DFT results

r²SCAN gives trigonal Hg3Zn3Se5Te (space group P3m1, No. 156) a bulk elastic modulus of 53 GPa.